We ran SevenNet-0+D3(BJ) (machine-learned potential) on Ga2Al2Sb3As (Cm) and found that its volume of the unit cell is 436.5 Å³, its number of formula units Z is 2 and its volume per atom is 27.28 Å³.

We ran optB86b-vdW on Ga2GeSi2Te3 (R3m) and found that its volume of the unit cell (hexagonal axes) is 659.5 Å³ and its number of atoms in the cell is 24.

We ran GGA-PBE on CoIrSi4 (P4/mmm) and found that its volume of the unit cell is 84.98 Å³ and its number of atoms in the cell is 6.

When Pt3Ga (I4/mcm) is calculated with GGA-PBE, the volume of the unit cell (16 atoms) is 245.8 Å³ and the volume per atom is 15.36 Å³.